DFT results

Formula; Space group; Case; Functional; Result
Ti2SnSSe5; P3m1; constrained to the Hf2SnSSe5 lattice; r²SCAN+D3(BJ); frequency of the lowest Γ-point optical mode (negative values denote imaginary frequencies) 14.18 1/cm
BaCa2S3; Immm; -; DFT-PBEsol; "frequency of the lowest Γ-point optical mode (negative values denote imaginary frequencies) 88.20 1/cm; average ε∞ 5.171; static refractive index n(0) averaged over directions 2.274"
AlBAs2; P-4m2; -; DFT-r2SCAN; frequency of the lowest Γ-point optical mode (negative values denote imaginary frequencies) 84.74 1/cm
La6MnZnN2; I4/mmm; -1.2% biaxial strain in the (110) plane; MACE-MPA-0 (machine-learned potential); frequency of the lowest Γ-point optical mode (negative values denote imaginary frequencies) 40.73 1/cm
In4AlNSb4; R3m; -; DFT-r2SCAN; frequency of the lowest Γ-point optical mode (negative values denote imaginary frequencies) 21.61 1/cm
ZnTeO4; P2/c; 12 GPa; DFT-HSE06; frequency of the lowest Γ-point optical mode (negative values denote imaginary frequencies) 139.5 1/cm
In4GaPAs4; Imm2; -1.6% uniaxial strain along [010]; DFT-PBEsol; frequency of the lowest Γ-point optical mode (negative values denote imaginary frequencies) 41.81 1/cm
Sr2Rh; Fm-3m; -; DFT-r2SCAN; frequency of the lowest Γ-point optical mode (negative values denote imaginary frequencies) 101.2 1/cm
In3Al2P2Sb3; R3m; -; DFT (LDA); frequency of the lowest Γ-point optical mode (negative values denote imaginary frequencies) 30.41 1/cm
HgZn3S4; Cm; -; MACE-MPA-0 (machine-learned potential); frequency of the lowest Γ-point optical mode (negative values denote imaginary frequencies) 38.66 1/cm
LaZnSn2; P4/nmm; -; SevenNet-0 (machine-learned potential); frequency of the lowest Γ-point optical mode (negative values denote imaginary frequencies) 34.37 1/cm
Nb4C2PS; P-6m2; -; DFT-PBEsol; "frequency of the lowest Γ-point optical mode (negative values denote imaginary frequencies) 106.6 1/cm; ab-plane electron-phonon resistivity at 300 K 27.14 uOhm cm; 300 K lattice-scattering resistivity along c 48.22 uOhm cm; EPC constant λ 0.739; electron mean free path at 300 K 4.313 nm"